Simulation summary

## orthorhombic YMgInS4 in Imma, orthorhombic, substitutional aluminum on the magnesium site (AlMg)
r2SCAN with HSE06 band edges results
remark: further charges may be stable
transition level above valence band (+1/0): 1.70 eV
transition level below conduction band (+1/0): 0.02 eV